Simulation summary

We ran DFT-r2SCAN on Mg3SbN (P63/mmc) and found that its total spin moment per formula unit is 0.00 μB.
When Rb2CdGeO4 (I-4) is calculated with DFT-r2SCAN, the total spin moment is 0.00 μB per formula unit.